formula	space group	system	method	remark	result
cubic gallium arsenide	-	Zn_i center	r2SCAN with HSE06 band edges	-	(2+/+) double donor level above the valence band 0.82 eV; (2+/+) double donor level below the conduction band 0.53 eV; (+/0) donor level above the valence band 1.09 eV; (+/0) donor level below the conduction band 0.26 eV
ordered Mg0.25Hg0.75Te	P-43m, No. 215	Al_Mg center	HSE06 hybrid DFT	-	(+/0) donor level above the valence band 0.77 eV; (+/0) donor level below the conduction band 0.00 eV
NASICON-type rubidium zirconium phosphate	-	C_O center, 36f site at (0.05, 0.21, 0.2)	r2SCAN with HSE06 band edges	further charges may be stable	(-/2-) double acceptor level above the valence band 4.72 eV; (-/2-) double acceptor level below the conduction band 1.60 eV
zinc cyanamide (ZnCN2)	I-42d, No. 122	Zn_i center	DD-RSH-CAM	further charges may be stable	(2+/0) transition level above the valence band 3.92 eV; (2+/0) transition level below the conduction band 2.38 eV